First-principles data

InGa4PAs4 in R3m (at 3 GPa) was studied in r2SCAN, where its calculated lowest direct band-gap energy E_dir equals 0.753 eV. Au2CuV in P4/mmm, No. 123 was studied in r2SCAN, where its real part of the dielectric constant at a wavelength of 633 nm equals -9.8 and its ε_2 at 633 nm equals 24.